Simulation summary

According to strained cells' levels (r2SCAN, without spin-orbit coupling), Rb2PtSe2 [Immm] (temperature: 300, bands: hse06, carriers: holes, doping: 19) has a holes' deformation potential of 1.1 eV. At the strained cells' levels (r2SCAN, without spin-orbit coupling) level, BPN2 [Pmn21] (temperature: 300, bands: hse06, carriers: holes, doping: 19) shows a holes' deformation potential of 3.2 eV. According to r2SCAN, rhombohedral KSbTe2 [R-3m] (temperature: 600, carriers: holes, doping: 19) has a holes' deformation potential of 2.2 eV and an electronic permittivity, as AMSET was given it of 11.8.